DFT results

revPBE0 predicts that Ba4PI4Br (space group #12) (-1.6% biaxial strain parallel to (100)) has a theoretical smallest direct gap of 3.123 eV.